DFT results

With r²SCAN, we obtain for Zr3ReAl3Si2 in P-62m (+2% uniaxial strain along [0001]) a mean atomic volume of 17.4 Å3/atom. Calculations on Ba3B2 in I4/mmm with r²SCAN yield a mean atomic volume of 40.8 Å3/atom. With PBEsol, we obtain for BaAg4Cd in Cmmm a mean atomic volume of 22.4 Å3/atom. Calculations on Sr5Si3F in I4/mcm with r²SCAN yield a mean atomic volume of 28.5 Å3/atom. With LAK, we obtain for Ru3Ga in P63/mmc a mean atomic volume of 14.3 Å3/atom. Calculations on BeCdGe2As4 in I-4 ([001] axis strained uniaxially by -2%) with r²SCAN yield a mean atomic volume of 22.3 Å3/atom. With r2SCAN+rVV10, we obtain for FeNbTe5 in Cmcm a mean atomic volume of 27.2 Å3/atom. With HSE06, we obtain for ZrMoO4 in I41/amd a mean atomic volume of 10.3 Å3/atom.